First-principles data

r²SCAN + spin-orbit coupling run on monoclinic NaGaCr2O8 in C2/m, #12, electrons finished: Seebeck coefficient at 300 K and a carrier concentration of 1e+18 cm⁻³ = -684 uV/K, Seebeck coefficient at 300 K and a carrier concentration of 1e+19 cm⁻³ = -486 uV/K, Seebeck coefficient at 300 K and a carrier concentration of 1e+20 cm⁻³ = -290 uV/K, Seebeck coefficient at 300 K and a carrier concentration of 1e+21 cm⁻³ = -117 uV/K
r²SCAN run on monoclinic Ba3LaAu4 in Pm, #6 finished: 5d orbital population per Au atom (occupied states) = 9.8, Au 5d-band center vs. EF (occupied states) = -4.70 eV